Computed values

| compound | space group | case | theory | remark | result | experiment |
|---|---|---|---|---|---|---|
| Sn3NO4F3 | R3, No. 146 | pressurized to 10 GPa | r²SCAN | - | lowest optical phonon frequency at Γ (imaginary shown as negative) 45.63 cm⁻¹ | - |
| Al8Fe4Yb | I4/mmm, No. 139 | - | r²SCAN | - | optical absorption per unit volume of a small spherical particle in water between 400 and 700 nm 15 μm²/μm³; optical absorption per unit volume of a small spherical particle in water between 700 and 1350 nm 5.7 μm²/μm³ | - |
| P-6m2 WN (10-10) deposited on I-4 ZnAl2Te4 (100) | - | - | r2SCAN+rVV10 | - | shortest film–substrate distance 3.34 Å; interface dipole 0.67 eV | - |
| PtRh3Y2 | R-3m, No. 166 | (01-12) surface plane, terminated by a half layer of Rh over Y | r²SCAN | - | outward relaxation of surface Rh atoms relative to the slab center -0.20 Å | - |
| SiO2/HfO2 (amorphous, oxide dipole layer with Gd/Ta = 50/50) | - | - | r²SCAN | a learned potential made the glass | threshold-voltage change (ΔVTH) -0.164 V; extra thickness 3.01 Å; (E − E_crystalline oxide) per cation -0.075 eV | - |
| Bi4Cu2Te | R-3m, No. 166 | - | r2SCAN+rVV10 | - | formation energy per atom 0.07 eV/atom | - |
| alpha-dibismuth triselenide | - | temp. 300 K | r2SCAN+rVV10 | - | phononic part of the thermal conductivity 2.1 W/m-K; lattice thermal conductivity without isotope scattering 2.1 W/m-K; κ_lat (grain size 100 nm) 1.4 W/m-K; lattice heat diffusivity 1.5 mm²/s; isochoric volumetric heat capacity 1.39 MJ/(m³ K); heat-capacity-weighted anharmonic linewidth-to-frequency ratio in percent 3.6 | thermal conductivity = 0.024 W/(cm K) (298 K, lattice part) |
| In2TlNaBr4 | P2/m, No. 10 | - | r2SCAN+rVV10 | - | nearest-neighbour Na–Br distance 3.04 Å; nearest-neighbour In–Br distance 3.21 Å; nearest-neighbour Tl–Br distance 3.23 Å | - |
| NiAl(110) on Ta2O5(110) (B-type pentoxide structure) | - | - | r2SCAN+rVV10 with HSE06 band edges | - | Schottky barrier to the conduction band 1.54 eV | - |
| BiBaF6 | R-3m, No. 166 | - | r²SCAN | - | n-type DOS effective mass 1.9 m_0; CB effective density of states at 300 K 6.7e+19 cm^-3; hole effective mass 3.8 m_0; hole density-of-states effective mass 8.3 m_0; NV (300 K) 6e+20 cm^-3; separation of the two highest valence bands in the VBM spin channel 2.11 eV | - |
| KSbO3-type Ru3Bi3O11 | - | - | r2SCAN+DMFT at 600 K | - | magnetic-ion character at the poorer band edge in DMFT, set to 0 if gapless or if a wide band determines the gap 0.00 % | - |
| UAuSr2S5 | Cmc21, No. 36 | - | r²SCAN | - | spin polarization of the current 16 % | - |
| K2Cs | P63/mmc, No. 194 | (0001) surface plane, terminated by Cs over K and, on the other side, terminated by 3 K over Cs | r²SCAN | - | mean specific surface energy 0.10 J/m^2; azimuthally averaged mean surface stress (tensile > 0) 0.0 N/m | - |
| C12H11NO2S | P-1, No. 2 | - | r2SCAN+rVV10 | - | 2p orbital population per N atom (occupied states) 3.5; centroid of the occupied N 2p PDOS (E_VBM = 0) -4.05 eV; 3p orbital population per S atom (occupied states) 3.8; centroid of the occupied S 3p PDOS (E_VBM = 0) -3.73 eV | - |
| Al2PtEu | Cmcm, No. 63 | - | r²SCAN | - | average volume per atom 21.0 A^3/atom | - |
| MgO2F2 | C2/m, No. 12 | - | r2SCAN+rVV10 | - | hole density-of-states effective mass 16 m_0; NV (300 K) 1.5e+21 cm^-3; separation of the two highest valence bands in the VBM spin channel 0.24 eV | - |
| AlRa3O5 | I4/mcm, No. 140 | - | r²SCAN | - | total magnetic moment per atom 0.11 μ_B/atom | - |
| ZnSmCsTe3 | Cmcm, No. 63 | (011) surface plane, terminated by Zn over 2 Te, from the bulk band edges | HSE06 | 4f levels left out | surface ionisation energy 5.20 eV | - |
| Sn4Co | Ccce, No. 68 | - | PBEsol | - | density of states within about 0.4 eV of the Fermi energy 0.448 states/eV per atom | - |
| BaAg2MgV2O8 | P-3 | K on Ba's site | r2SCAN with HSE06 band edges | further charges may be stable | unpaired-electron count n_unp at a net charge of 0 1; unpaired-electron count n_unp at a net charge of -1 0.00 | - |
| ordered Mg0.0625Cd0.9375Se | Im-3m, No. 229 | - | B3LYP | - | total magnetic moment per atom 0.00 μ_B/atom | - |
| Pb4GeTe5 | Immm, No. 71 | - | PBEsol | doubtful | orientationally averaged effective hole mass (harmonic average) 0.151 m_0 | - |
| 4H-SiC/a-B0.8Ba0.2O1.02N0.25 interface | - | - | r2SCAN with hybrid band edges | a learned potential made the glass | valence band offset (4H-SiC relative to B0.8Ba0.2O1.02N0.25) 1.68 eV | - |
| Mo (110) deposited on SiC (110) (zinc blende structure) | - | - | r2SCAN+rVV10 with HSE06 band edges | - | Schottky barrier to the conduction band 0.48 eV | Mo on SiC (4H): Schottky barrier for electrons = 1.08 eV ((0001) face, as deposited, C-V) |